Formula	Space group	Method	Result
α-Na2B4O7	P-1	the Bethe-Salpeter equation (on r2SCAN's bands)	total oscillator strength of the lowest bright exciton 0.11 per nm³; oscillator strength of the first bright exciton along its strongest polarization direction 0.3 per nm³; lowest singlet exciton binding energy from the Bethe–Salpeter equation 1.367 eV; energy offset ΔE of the lowest optically bright exciton from the lowest singlet state 0.000 meV; energy difference ΔE between the first non-dark singlet state and the lowest singlet state 0.000 meV
CsCoTi2O6	C2/m	the Bethe-Salpeter equation (on r2SCAN's bands)	total oscillator strength of the lowest bright exciton 0.19 per nm³; singlet–triplet exchange splitting of the lowest exciton 699.2 meV; oscillator strength of the first bright exciton along its strongest polarization direction 0.6 per nm³; lowest singlet exciton binding energy from the Bethe–Salpeter equation 1.742 eV; energy offset ΔE of the lowest optically bright exciton from the lowest singlet state 1098 meV; energy difference ΔE between the first non-dark singlet state and the lowest singlet state 0.000 meV
Cs2Cu2HfSe4 (cesium copper hafnium selenide)	C222	the Bethe-Salpeter equation (on r2SCAN's bands)	total oscillator strength of the lowest bright exciton 0.26 per nm³; singlet–triplet exchange splitting of the lowest exciton 21.3 meV; oscillator strength of the first bright exciton along its strongest polarization direction 0.8 per nm³; lowest singlet exciton binding energy from the Bethe–Salpeter equation 0.244 eV; energy offset ΔE of the lowest optically bright exciton from the lowest singlet state 0.000 meV; energy difference ΔE between the first non-dark singlet state and the lowest singlet state 0.000 meV
LiTl2ScCl6	Fm-3m	the Bethe-Salpeter equation (on r2SCAN's bands)	total oscillator strength of the lowest bright exciton 2.09 per nm³; singlet–triplet exchange splitting of the lowest exciton 117.3 meV; oscillator strength of the first bright exciton along its strongest polarization direction 2.1 per nm³; lowest singlet exciton binding energy from the Bethe–Salpeter equation 1.258 eV; energy offset ΔE of the lowest optically bright exciton from the lowest singlet state 363 meV
Na2(BF4)(BH4)	C2	the Bethe-Salpeter equation (on r2SCAN's bands)	total oscillator strength of the lowest bright exciton 2.27 per nm³; singlet–triplet exchange splitting of the lowest exciton 304.8 meV; oscillator strength of the first bright exciton along its strongest polarization direction 6.8 per nm³; lowest singlet exciton binding energy from the Bethe–Salpeter equation 1.656 eV; energy offset ΔE of the lowest optically bright exciton from the lowest singlet state 55 meV; energy difference ΔE between the first non-dark singlet state and the lowest singlet state 0.000 meV
SrZrV2O8 (strontium zirconium vanadium oxide)	C2/m	the Bethe-Salpeter equation (on r2SCAN's bands)	total oscillator strength of the lowest bright exciton 0.48 per nm³; singlet–triplet exchange splitting of the lowest exciton 366.0 meV; lowest singlet exciton binding energy from the Bethe–Salpeter equation 1.411 eV; energy offset ΔE of the lowest optically bright exciton from the lowest singlet state 327 meV
KSn(SO4)F	P-1	the Bethe-Salpeter equation (on r2SCAN's bands)	total oscillator strength of the lowest bright exciton 3.35 per nm³; singlet–triplet exchange splitting of the lowest exciton 767.3 meV; oscillator strength of the first bright exciton along its strongest polarization direction 10.1 per nm³; lowest singlet exciton binding energy from the Bethe–Salpeter equation 1.173 eV; energy offset ΔE of the lowest optically bright exciton from the lowest singlet state 0.000 meV